We ran r2SCAN+rVV10 with HSE06 band edges on a bilayer with SnSe on top of MoSi2N4 and found that its electron barrier from the lower sheet into the upper is 0.484 eV.

When GeNiY2 (space group #11) is calculated with DFT-r2SCAN, the elastic constant (C46) is 1.2 GPa.

When NPdRhSr2 (space group #123) is calculated with DFT-r2SCAN, the elastic constant (C11) is 112 GPa, the elastic constant (C12) is 28.9 GPa, the elastic constant (C13) is 36.5 GPa, the elastic constant (C33) is 318 GPa, the elastic constant (C44) is 20.3 GPa and the elastic constant (C66) is 24.8 GPa.

We ran DFT-r2SCAN on MnAu6Zn5 (space group P2/m) and found that its resistivity times mean free path along worst axis is 13.7 ×10⁻¹⁶ Ω m².